{"formula": "TmMn2", "sg": "P6_3/mmc, #194", "case": "(0001) facet, outermost layer a half-occupied layer of Mn, subsurface Tm", "xc": "DFT-r2SCAN", "outward displacement of the outermost Mn atoms relative to the slab centre [Å]": -0.19}
{"formula": "PbBeS2", "sg": "R-3m, #166", "case": "P = 1.5 GPa", "xc": "DFT-r2SCAN", "unit-cell edge length a [Å]": 3.620, "length of lattice vector c [Å]": 19.44, "mass per unit volume [g/cm^3]": 6.328, "mean NN distance [Å]": 2.537, "average nearest-neighbor distance at the 6-coordinate Be site [Å]": 2.408}
{"formula": "dimorphite (As4S3)", "sg": "Pnma, #62", "xc": "RPBE", "remark": "it relaxed far from the starting structure; from a calculation that gave no moduli", "elastic constant C11 [GPa]": 0.8, "elastic constant C12 [GPa]": 0.4, "elastic constant C13 [GPa]": 0.5, "elastic constant C33 [GPa]": 0.7, "elastic constant C44 [GPa]": 0.3, "elastic constant C66 [GPa]": 0.2}
{"formula": "CoRhPt", "sg": "I4mm", "xc": "DFT-r2SCAN", "ε1 at 633 nm": -22, "ε2 at 633 nm": 26}